1. MnRhAl2 [P4/mmm]: r2SCAN meta-GGA total magnetic moment 2.58 μB per formula unit
2. Mn7VO12 [C2/c]: r2SCAN+U (remark: the magnetic order is undecided) total magnetic moment 30.0 μB per formula unit
3. MoRhNi [P63/mmc, #194]: DFT-LDA magnetic moment 0.00 μB/formula unit
4. PuAl2 [P6/mmm, #191]: WC (remark: not the ground state) magnetic moment per formula unit 5.14 μB
5. NaScTiO4 [Pnma]: r2SCAN meta-GGA net moment per formula unit 0.00 μB
6. CoPd [Pmmm]: optB88-vdW (remark: another spin order may be lower) net moment m per formula unit 2.06 Bohr magnetons
7. CuCdSbSe3 [Cc, #9]: r2SCAN+rVV10 net moment per formula unit 0.00 μB
8. BaMn9Sn4 [I4/mcm]: GGA-PBE (remark: another spin order may be lower) net magnetic moment 20.96 μB/formula unit
9. Li6Mn4Sb5 [I-4, #82]: GGA-PBE magnetic moment per formula unit 0.00 μB
10. Ba2Mg15Al2 [R-3m, #166]: r2SCAN meta-GGA magnetic moment 0.00 μB/formula unit
11. GdMnBi2 [P4/nmm]: r2SCAN meta-GGA total magnetic moment per formula unit 0.00 μB
12. La2Ni3Ga [R-3m, #166]: r2SCAN meta-GGA total spin moment 0.00 μB/formula unit
13. Zn2InPSe2 [Imm2, #44]: r2SCAN+rVV10 net magnetic moment 0.00 μB per formula unit
14. CsHg2AlS4 [C2221, #20]: r2SCAN meta-GGA net moment 0.00 μB/formula unit
15. MgTi11B24 [R-3m, #166]: r2SCAN meta-GGA total magnetic moment 0.00 μB/formula unit
16. double perovskite Cs2AgGaBr6: r2SCAN+rVV10 net magnetic moment 0.00 μB/formula unit
17. NaSrAmWO6 [Cm, #8]: r2SCAN meta-GGA magnetic moment 6.0 μB per formula unit
18. Sr5V5O14 [P-3m1]: r2SCAN meta-GGA (remark: another spin order may be lower) net magnetic moment 4.99 μB/formula unit
19. Nb3Te2 [I4/mmm, #139]: r2SCAN+rVV10 total spin moment 0.00 μB per formula unit
20. HfW3N4 [Pm-3m, #221]: r2SCAN meta-GGA (remark: the magnetic order is undecided) magnetic moment 0.00 μB/formula unit
21. Cu2Co2PtNi [P4/mmm]: HSE06 hybrid DFT (remark: another spin order may be lower) net magnetic moment 5.71 μB/formula unit
22. Cs2NaSbSe4 [I-42m, #121]: r2SCAN+rVV10 net magnetic moment 0.00 μB/formula unit
23. TiFe3Rh4 [P4/mmm, #123]: r2SCAN meta-GGA magnetic moment 13.16 μB per formula unit
24. Os4FeGa5 [P4/mmm, #123]: GGA-PBEsol (remark: another spin order may be lower) net moment m per formula unit 1.01 Bohr magnetons